Computed values

At the PET-OMAD-S (machine-learned potential) level, trigonal ordered Mg0.5Hg0.5S0.25Se0.75 (P3m1) (ε_biax = -2% in the (10-10) plane) shows a volume per atom of 26.1 Å³/atom.

According to PBEsol, orthorhombic TlSr2BiO5 (Immm) has a volume per atom of 17.0 Å³/atom.